DFT results

1. KNa2NiO3 (Cmcm): PBE+U volume of the conventional unit cell 417.2 Å³, number of atoms in the cell 28, volume per atom 14.90 Å³
2. ScCa2BiO6 (R3): SevenNet-0 (machine-learned potential) volume of the conventional unit cell (hexagonal axes, Z = 3) 413.3 Å³
3. CuAsF4 (R-3m): r2SCAN volume of the conventional unit cell (hexagonal axes, Z = 3) 215.6 Å³, volume per atom 11.98 Å³
4. CdZnS2 (I-42d): r2SCAN volume of the conventional unit cell 356.5 Å³, number of atoms in the cell 16
5. Ca2Al3GaB4O14 (R3): r2SCAN volume of the conventional unit cell (hexagonal axes) 955.1 Å³, number of formula units Z 3, volume per atom 13.26 Å³
6. Ti4MoN5 (I4/mmm): MACE-MPA-0 (machine-learned potential) volume of the conventional unit cell (Z = 2) 193.9 Å³
7. NaSn (P4/mmm): r2SCAN+rVV10 volume of the conventional unit cell 50.34 Å³, number of atoms in the cell 2, volume per atom 25.17 Å³
8. RbSc5Te8 (C2/m): r2SCAN+rVV10 volume of the conventional unit cell (28 atoms) 878.9 Å³
9. InGa3N4 (Pmm2): HSE06 volume of the conventional unit cell (8 atoms) 98.41 Å³
10. Sr (Im-3m): PBEsol volume of the conventional unit cell 102.0 Å³, number of atoms in the cell 2
11. HfV2O6 (C2/m): HSE06 volume of the conventional unit cell 245.6 Å³, number of atoms in the cell 18
12. CdV4GaC2 (P-6m2): PBEsol volume of the conventional unit cell (8 atoms) 97.78 Å³, volume per atom 12.22 Å³
13. CuSnCl3 (R3c): r2SCAN+rVV10 volume of the conventional unit cell (hexagonal axes, 30 atoms) 737.1 Å³
14. IrAgPtNiAl4 (Pmmm): PBEsol volume of the conventional unit cell 110.9 Å³, number of formula units Z 1
15. CdZn3O4 (Amm2): LDA volume of the conventional unit cell 206.6 Å³, number of formula units Z 2
16. CsBa2Br4Cl (I4/mcm): r2SCAN+rVV10 volume of the conventional unit cell (Z = 4) 1132 Å³, volume per atom 35.39 Å³